Computed values

Within r2SCAN, CrPt (Pmma) (-3% biaxial strain in the (001) plane) is found to have an a-axis lattice constant of 4.290 Å, a b of 2.672 Å, a lattice parameter c of 4.864 Å, a density of 14.72 g/cm3, an average nearest-neighbor distance of 2.632 Å and a shortest Pt–neighbor distance in the first coordination shell of 2.632 Å.
In the lab, NH6AsO4 (I-42d) shows a = 7.679, c = 7.715 Å (tetragonal, paraelectric, 216 K). Within HSE06, tetragonal NH$_6$AsO$_4$ (monoammonium arsenate) (I$\bar{4}$2d) is found to have an a-axis lattice constant of 7.496 Å and a lattice parameter c of 8.291 Å.